Formula; Symmetry; Method; Result
orthorhombic Cd2LaSiN; Cmcm; DFT-r2SCAN; "conventional cell volume (Z = 4) 398.4 Å³; volume per atom 19.92 Å³"
tetragonal SnLaO; P4/nmm; HSE12s; "unit cell volume 139.7 Å³; number of atoms in the cell 6"
tetragonal GaAs; P42/mnm; Tersoff (force field); conventional cell volume (Z = 4) 191.0 Å³
rhombohedral Cu2Rh3; R-3m; DFT-r2SCAN; "volume of the unit cell (hexagonal axes, Z = 3) 195.7 Å³; volume per atom 13.04 Å³"
half-Heusler MnPtSb; -; DFT-PBEsol; unit-cell volume (Z = 4) 231.5 Å³
monoclinic MoMnSr2O6; C2/c; r2SCAN+U; "volume of the unit cell (Z = 4) 512.8 Å³; volume per atom 12.82 Å³"
InBi; P4/nmm; DFT-PBEsol; "unit cell volume 116.9 Å³; number of atoms in the cell 4"
orthorhombic Ga2CaTe4; Cccm; DFT-r2SCAN; "volume of the conventional unit cell 895.6 Å³; number of atoms in the cell 28"
rhombohedral Bi3Fe2; R-3c; DFT-r2SCAN; "cell volume (hexagonal axes) 717.6 Å³; number of atoms in the cell 30"
orthorhombic VNiLiO4; Imma; DFT-PBE; unit-cell volume (Z = 4) 279.4 Å³
cubic Pt2Pr; Fd-3m; RPBE; "volume of the unit cell 491.5 Å³; number of formula units Z 8"
tetragonal Co3Fe13; P4/mmm; r2SCAN+rVV10; "volume of the unit cell 182.7 Å³; number of atoms in the cell 16"
tetragonal V4TaSi3; I4/mcm; rev-vdW-DF2; volume of the conventional unit cell (32 atoms) 439.4 Å³
rock-salt LuS; -; DFT-PBEsol; "conventional cell volume 149.8 Å³; number of formula units Z 4"
LuAuAl; F-43m; MACE-MPA-0 (machine-learned potential); "volume of the unit cell 277.8 Å³; number of formula units Z 4; volume per atom 23.15 Å³"
tetragonal NiFeZr2Sb2; I-42d; r2SCAN+rVV10; "cell volume V 447.6 Å³; number of atoms in the cell 24; volume per atom 18.65 Å³"